First-principles data

PBEsol+U run on Co₂ZnMg₂O₅ (Imm2, no. 44) finished: cell volume = 237.7 Å³, number of formula units Z = 2
HISS run on Cd₂Mg₂SSe₃ (P3m1, no. 156) finished: unit cell volume = 211.4 Å³, number of formula units Z = 1, volume per atom = 26.43 Å³
HSE06 run on CsRbI2O6 (Pm) finished: unit-cell volume = 200.9 Å³, number of atoms in the cell = 10
PBE run on ZnMg₃O₄ (R3̄m, no. 166) finished: unit cell volume (hexagonal axes) = 233.7 Å³, number of formula units Z = 3
GFN1-xTB (tight binding) run on Ti₆SiC₂N₂ (C2/m, no. 12) (remark: doubtful: it relaxed to a cell whose proportions differ from the given one's by over 8%) finished: conventional cell volume (Z = 2) = 250.4 Å³
r²SCAN run on CuPd₆Zr (P4/mmm, no. 123) finished: cell volume (Z = 1) = 121.1 Å³
HSE06 run on antifluorite magnesium germanide finished: unit cell volume = 259.1 Å³, number of formula units Z = 4
r²SCAN run on ZrGdO₄ (P1, no. 1) finished: cell volume V = 313.2 Å³, number of atoms in the cell = 24, volume per atom = 13.05 Å³
r2SCAN+rVV10 run on zinc-blende ZnSe finished: unit cell volume = 179.4 Å³, number of atoms in the cell = 8
MACE-MPA-0 (machine-learned potential) run on CeC₃O₆H₃ (R3m, no. 160) finished: cell volume V (hexagonal axes) = 413.6 Å³, number of atoms in the cell = 39
r2SCAN+U+rVV10 run on copper molybdate (Cmcm, no. 63) finished: volume of the unit cell (24 atoms) = 300.2 Å³, volume per atom = 12.51 Å³
r2SCAN+rVV10 run on Au₂PdCs₆ (P3̄1m, no. 162) finished: cell volume (Z = 1) = 586.5 Å³
LDA run on Sb₃AsN₄O₄ (P1, no. 1) finished: volume of the unit cell (12 atoms) = 213.3 Å³, volume per atom = 17.77 Å³
r²SCAN run on TaHfGe (P4/nmm, no. 129) finished: conventional cell volume (Z = 2) = 109.4 Å³
revPBE run on MgSiN2 (P3m1) finished: unit cell volume (4 atoms) = 45.03 Å³
r2SCAN+D3(BJ) run on GeSnS₂Se₂ (Cm, no. 8) finished: unit cell volume = 276.2 Å³, number of atoms in the cell = 12, volume per atom = 23.02 Å³
MACE-MPA-0+D3(BJ) (machine-learned potential) run on carbon disulfide (R3̄c, no. 167) (remark: doubtful: it relaxed to a cell whose proportions differ from the given one's by over 8%) finished: volume of the conventional unit cell (hexagonal axes, Z = 24) = 1877 Å³
HSE06 run on In₃NaP₂Te₂ (P4̄m2, no. 115) finished: unit cell volume (Z = 1) = 250.8 Å³
r²SCAN run on OsScHo (Pnma, no. 62) finished: unit cell volume = 255.1 Å³, number of atoms in the cell = 12
r²SCAN run on Pd₄Au₄Ge (I4/mmm, no. 139) finished: unit cell volume = 292.1 Å³, number of atoms in the cell = 18
optB86b-vdW run on La(CN2)F (Cmcm) finished: unit cell volume = 262.8 Å³, number of atoms in the cell = 20
PBE run on V₂Ti₂Ni₄Ge₇ (I4/mmm, no. 139) finished: volume of the conventional unit cell = 837.6 Å³, number of atoms in the cell = 60, volume per atom = 13.96 Å³
r2SCAN+rVV10 run on UAuSb2 (P4/nmm) finished: volume of the unit cell = 193.9 Å³, number of atoms in the cell = 8, volume per atom = 24.24 Å³
PBEsol+D3(BJ) run on RbLiH2Cl4 (I422) finished: unit cell volume (16 atoms) = 324.1 Å³, volume per atom = 20.26 Å³
r²SCAN run on BiAlBa₂O₆ (Fm3̄m, no. 225) finished: cell volume V = 537.7 Å³, number of atoms in the cell = 40, volume per atom = 13.44 Å³
PBE run on SiZr₃O₈ (Pmm2, no. 25) finished: unit-cell volume (12 atoms) = 135.4 Å³, volume per atom = 11.28 Å³
SevenNet-l3i5 (machine-learned potential) run on copper (Fm3̄m, no. 225) finished: unit-cell volume = 47.17 Å³, number of atoms in the cell = 4, volume per atom = 11.79 Å³
PET-OMat-S (machine-learned potential) run on SnAuScLi (F4̄3m, no. 216) finished: unit cell volume (Z = 4) = 301.8 Å³, volume per atom = 18.86 Å³
r²SCAN run on SnY₃S₂ (Immm, no. 71) finished: unit-cell volume (Z = 2) = 291.6 Å³, volume per atom = 24.30 Å³
r2SCAN+D4 run on CrF3 (R-3c) finished: cell volume (hexagonal axes) = 275.0 Å³, number of atoms in the cell = 24
EAM (force field) run on W₃Ta (Ama2, no. 40) finished: conventional cell volume (Z = 4) = 272.9 Å³, volume per atom = 17.06 Å³
r2SCAN+rVV10 run on cubic perovskite cesium germanium iodide finished: volume of the unit cell = 203.1 Å³, number of atoms in the cell = 5